* MgO6VY2 in P2_1/c: r²SCAN+U specific heat capacity at constant volume cV (T = 298 K) 0.547 J g⁻¹ K⁻¹
* AlFeLa3S7 in P6_3: r2SCAN specific heat capacity at constant volume cV (T = 298 K) 0.377 J g⁻¹ K⁻¹
* half-Heusler CoSbZr: r2SCAN specific heat capacity at constant volume cV (T = 298 K) 0.256 J g⁻¹ K⁻¹
* CaF6Pd in P-31c: r2SCAN specific heat capacity at constant volume cV (T = 298 K) 0.628 J g⁻¹ K⁻¹
* GdO6Y3 in C2: r2SCAN specific heat capacity at constant volume cV (T = 298 K) 0.390 J g⁻¹ K⁻¹
* Cl3CuRb in C2/c: r²SCAN+rVV10 specific heat capacity at constant volume cV (T = 298 K) 0.465 J g⁻¹ K⁻¹
* Sr3MgPdO6 in R-3c: r2SCAN specific heat capacity at constant volume cV (T = 298 K) 0.457 J g⁻¹ K⁻¹
* Fe2SiTi in Fm-3m: r2SCAN specific heat capacity at constant volume cV (T = 298 K) 0.446 J g⁻¹ K⁻¹
* pseudobrookite-type FeO5Ti2: r²SCAN+U specific heat capacity at constant volume cV (T = 298 K) 0.649 J g⁻¹ K⁻¹
* Cr2InO6V in R3: r²SCAN+U specific heat capacity at constant volume cV (T = 298 K) 0.506 J g⁻¹ K⁻¹
* chalcopyrite InLiTe2 in I-42d: r²SCAN+rVV10 specific heat capacity at constant volume cV (T = 298 K) 0.248 J g⁻¹ K⁻¹
* AgN2NaO4 in Fdd2: r2SCAN specific heat capacity at constant volume cV (T = 298 K) 0.664 J g⁻¹ K⁻¹
* FNaO4PY in C2/m: r2SCAN specific heat capacity at constant volume cV (T = 298 K) 0.641 J g⁻¹ K⁻¹
* Cs3NbSe4 in Pnma: r²SCAN+rVV10 specific heat capacity at constant volume cV (T = 298 K) 0.238 J g⁻¹ K⁻¹
* Al2Ba3N4 in C2/c: r2SCAN specific heat capacity at constant volume cV (T = 298 K) 0.344 J g⁻¹ K⁻¹
* RbF·H2O in Pnma: r2SCAN specific heat capacity at constant volume cV (T = 298 K) 0.638 J g⁻¹ K⁻¹
* CdO7S2 in P2_1/c: r2SCAN specific heat capacity at constant volume cV (T = 298 K) 0.557 J g⁻¹ K⁻¹
* BaAl4O7 in Pnma: r2SCAN specific heat capacity at constant volume cV (T = 298 K) 0.562 J g⁻¹ K⁻¹
* Ba2Nb2O7 in C2/m: r2SCAN specific heat capacity at constant volume cV (T = 298 K) 0.381 J g⁻¹ K⁻¹
* GeHfS4 in Cmc2_1: r²SCAN+rVV10 specific heat capacity at constant volume cV (T = 298 K) 0.352 J g⁻¹ K⁻¹
* B14Cl2Li10O25 in F23: r2SCAN specific heat capacity at constant volume cV (T = 298 K) 1.02 J g⁻¹ K⁻¹